Simulation summary

| formula | space group | case | functional | remark | result | lab value |
|---|---|---|---|---|---|---|
| YbIrF7 | P21, monoclinic | - | DFT-r2SCAN | - | magnetisation 0.19 T | - |
| CsSrCdF6 | Imma, orthorhombic | - | DFT-r2SCAN | - | field gradient Vzz (Cs) 4.05 ×10²¹ V/m²; field gradient's asymmetry (Cs) 0.02; quadrupole coupling size (Cs) 0.336 MHz; highest NQR line (Cs) 0.072 MHz; field gradient Vzz (Sr) -8.58 ×10²¹ V/m²; field gradient's asymmetry (Sr) 0.14 | - |
| alpha-SeO2 | - | - | r²SCAN+rVV10 | - | density 4.24 g/cm³; energy above competing phases -198 meV/atom; cohesive energy 3.55 eV/atom | density = 4.16 g/cm³ (selenolite, calculated from X-ray cell) |
| K2TmYO4 | P2/m, monoclinic | - | DFT-HSE06 | 4f levels left out | theoretical band gap 5.6 eV | - |
| Ti(CO3)2 | Pa-3, cubic | - | DFT-r2SCAN | - | shear modulus 15 GPa; Young's modulus 41 GPa | - |
| SrMnCdP | P4/nmm, tetragonal | - | PBEsol+DMFT | - | largest lasting moment of a d shell in the paramagnet 3.545 μB; largest instantaneous moment of a d shell 3.696 μB | - |
| Zr4ZnAs | P4/mcc, tetragonal | - | DFT-r2SCAN | - | electrons per atom (filled shells, Zr 4d) 3.2; band centre from the Fermi level (filled shells, Zr 4d) -1.39 eV; electrons per atom (filled shells, Zn 3d) 9.9; band centre from the Fermi level (filled shells, Zn 3d) -7.04 eV; electrons per atom (filled shells, As 4s) 1.5; band centre from the Fermi level (filled shells, As 4s) -11.93 eV | - |
| CaAl2SiO6 | Cc, monoclinic | neutral O vacancy (V_O), Wyckoff 4a, (x, y, z) = (0.14, 0.26, 0.46), O-rich chemical potentials | DFT-r2SCAN | - | unrelaxed formation energy 6.50 eV; change of net moment 0.0 μB | - |
| K6Co2O7 | P21/c, monoclinic | (10-2)-oriented surface, terminated by O over K | r²SCAN+U | - | surface energy 0.3 J/m2 | - |
| Co2O(PO4) | C2/c, monoclinic | - | r²SCAN+U | - | mean spin splitting in the top 1 eV of filled states 0.046 eV; mean spin splitting in the bottom 1 eV of empty states 0.050 eV | - |
| PdPt4Se8 | R-3m | - | DFT-r2SCAN | - | volume 22 Å³/atom | - |
| ZrPtAl | Pnma, orthorhombic | - | DFT-r2SCAN | - | electrons per atom (filled shells, Zr 4d) 2.9; band centre from the Fermi level (filled shells, Zr 4d) -2.47 eV; electrons per atom (filled shells, Pt 5d) 8.9; band centre from the Fermi level (filled shells, Pt 5d) -4.29 eV; electrons per atom (filled shells, Al 3p) 2.4; band centre from the Fermi level (filled shells, Al 3p) -3.26 eV | - |
| KNaS | Pnma, orthorhombic | K vacancy (V_K) | r²SCAN with HSE06 band edges | further charges may be stable | zero phonon line (electron capture at charge 0) 2.68 eV; relaxation energy (electron capture at charge 0) 0.63 eV; mean phonon energy (electron capture at charge 0) 25 meV; lower bound on the Huang Rhys factor (electron capture at charge 0) 25.1; classical barrier to nonradiative capture (electron capture at charge 0) 1.68 eV; emission peak if radiative (electron capture at charge 0) 2.06 eV | - |
| Be2GaN | P63/mmc, hexagonal | - | G0W0@r²SCAN | - | lifetime of electrons at 2 eV by G0W0 7.0 fs; inelastic mean free path of electrons at 2 eV by G0W0 9.7 nm; inelastic mean free path of electrons at 5 eV by G0W0 1.9 nm; lifetime of holes at 2 eV by G0W0 4.5 fs; inelastic mean free path of holes at 2 eV by G0W0 5.4 nm | - |
| La3TaO7 | P-1 | at 300 K | DFT-r2SCAN | - | cubic forces at classical thermal displacements percent of harmonic 15; four phonon percent of heat carrying phonons scattering 6; tunnelling percent of conductivity 15 | - |
| Mg2Y | P6/mmm, hexagonal | - | DFT-PBEsol | - | resistivity times mean free path, ρλ (mean over directions) 13.40 10⁻¹⁶ Ω m²; resistivity times mean free path, ρλ (in the basal plane) 16.53 10⁻¹⁶ Ω m²; resistivity times mean free path, ρλ (along c) 9.715 10⁻¹⁶ Ω m²; Poisson's ratio (Hill average) 0.251; longitudinal speed of sound in a polycrystal 4.937 km/s; transverse speed of sound in a polycrystal 2.848 km/s | - |
| Ag2BeSnS4 | I-4 | Al on Sn's site | r²SCAN with HSE06 band edges | - | transition level above valence band (0/-1) 0.12 eV; transition level below conduction band (0/-1) 1.96 eV | - |
| Ag2CoCr2S6 | C2/m, monoclinic | - | DFT-r2SCAN | - | spin polarisation of current 93 % | - |
| Ti3Re2NiCu3 | I4mm | - | DFT-r2SCAN | - | formation energy -0.2 eV/atom | - |
| Er6MnBi2 | P-62m, hexagonal | - | r²SCAN+rVV10 | - | resistivity times mean free path along worst axis 78.6 ×10⁻¹⁶ Ω m²; spin polarisation of current 50 % | - |
| Mg2RuGa | P63/mmc, hexagonal | - | vdW-DF-cx | doubtful: it includes the strain energy of another functional's geometry | formation energy -0.2 eV/atom | - |
| Y2CoRu3P4 | C222 | - | DFT-r2SCAN | - | volume 15 Å³/atom | - |
| AlTaO4 | Pbcn, orthorhombic | - | DFT-r2SCAN | - | shear modulus 143 GPa; Young's modulus 363 GPa | - |
| CoGaO3 | C2/m, monoclinic | temperature: 300 | Boltzmann equation in PET-MAD, on a structure that the potential relaxed and DFT didn't | - | share of the lattice thermal conductivity that is tunnelling between modes at 300 K by the Boltzmann equation in a learned potential 0.39 %; share of the heat-carrying phonons' scattering that is by four-phonon collisions at 300 K by the Boltzmann equation in a learned potential 4.3 %; free path beyond which half of the heat is carried at 300 K by the Boltzmann equation in a learned potential 109.2 nm; lattice thermal conductivity along a at 300 K by the Boltzmann equation in a learned potential 26.27 W/(m K); lattice thermal conductivity along b at 300 K by the Boltzmann equation in a learned potential 65.76 W/(m K); lattice thermal conductivity along c at 300 K by the Boltzmann equation in a learned potential 31.61 W/(m K) | - |
| Co4Nb2O9 | P-3c1 | at 300 K | r²SCAN+U | - | frequency below which heat is carried in 100 nm grains (50%) 72 cm-1; frequency below which heat is carried in 100 nm grains (90%) 194 cm-1 | - |
| rhombohedral BaCN2 | - | electrons | r²SCAN+SOC | - | Seebeck coefficient at 900 K (doping 1e+18 per cm³) -610 μV/K; Seebeck coefficient at 900 K (doping 1e+19 per cm³) -412 μV/K; Seebeck coefficient at 900 K (doping 1e+20 per cm³) -220 μV/K; Seebeck coefficient at 900 K (doping 1e+21 per cm³) -57 μV/K | - |
| UNiGa | P-62m | (0001) surface, ending in Ni2Ga3 over U3Ni and, on the other side, ending in U3Ni over Ni2Ga3 | DFT-r2SCAN | - | mean surface energy 1.77 J/m²; mean tensile surface stress averaged over directions 2.3 N/m | - |
| CsAg2GaF6 | R-3, rhombohedral | - | DFT-r2SCAN | - | field gradient Vzz (Cs) 5.41 ×10²¹ V/m²; field gradient's asymmetry (Cs) 0.00; quadrupole coupling size (Cs) 0.449 MHz; highest NQR line (Cs) 0.096 MHz; field gradient Vzz (Ag) 4.07 ×10²¹ V/m²; field gradient's asymmetry (Ag) 0.00 | - |
| La2Zn3Ge | Pmm2 | - | DFT-r2SCAN | - | volume 23 Å³/atom | - |
| NbRh3Zn2 | P4/mmm | - | DFT-r2SCAN | - | quadrupole coupling size (Zn) 1.33 MHz; highest NQR line (Zn) 0.399 MHz | - |
| NbGa3 | I4/mmm | +1.6% uniaxial strain along [001], other dimensions held | DFT-r2SCAN | - | lowest optical phonon at the zone centre (negative if imaginary) 77.74 cm⁻¹ | - |
| CsZn2SbBr8 | R-3, rhombohedral | - | r²SCAN shifted to the HSE06 gap+SOC | - | refractive index at 589 nm (across c) 2.19; refractive index at 589 nm (along c) 2.20 | - |